Boltzmann equation in the hybrid HSE06 run on O'3-sodium nickelate (C2/m, #12), temperature: 300 finished: mean frequency-normalised phonon linewidth at room temperature from HSE06 Boltzmann transport = 1.72 %, ratio of coherences' conductivity κC to total lattice thermal conductivity at room temperature (Boltzmann equation, HSE06) = 1.20 %
Boltzmann equation in the hybrid HSE06 run on Ba2CrNbO6 (R-3m, #166), temperature: 300 finished: mean frequency-normalised phonon linewidth at room temperature from HSE06 Boltzmann transport = 2.26 %, ratio of coherences' conductivity κC to total lattice thermal conductivity at room temperature (Boltzmann equation, HSE06) = 14.27 %